{"formula": "orthorhombic NdRe2Si2", "sg": "Imma, No. 74", "xc": "r²SCAN", "remark": "4f moments left out", "net magnetization [μB/atom]": 0.00}
{"formula": "tetragonal NaW4O8", "sg": "I4/m, No. 87", "xc": "r²SCAN", "net magnetization [μB/atom]": 0.00}
{"formula": "trigonal AgCuSb2", "sg": "P-3m1, No. 164", "xc": "PBEsol", "computed band-gap energy [eV]": 0.00}
{"formula": "Al2PN", "sg": "R3m", "xc": "r²SCAN", "cell volume per atom [A^3/atom]": 15.0}
{"formula": "MoF", "sg": "I4/mmm", "xc": "r2SCAN+U", "density [g/cm³]": 4.34, "decomposition energy ΔE_d (compound minus competing phases) [meV atom⁻¹]": 1019}
{"formula": "rhombohedral GaYN2", "sg": "R3m, No. 160", "xc": "WC", "orientationally averaged effective hole mass (harmonic average) [mₑ]": 2.274}
{"formula": "KAg3Br4", "sg": "Pm-3m", "xc": "PBEsol", "mean high-frequency relative permittivity": 5.413, "n_avg (long-wavelength limit, mean over directions)": 2.327, "linear birefringence (e-ray index minus o-ray index)": 0.000}
{"formula": "hexagonal Ir6AgNi", "sg": "P-6m2, No. 187", "xc": "MACE-MPA-0 (machine-learned potential)", "wavenumber of the lowest-lying optical phonon at the Brillouin zone centre (negative if imaginary) [cm⁻¹]": 67.97}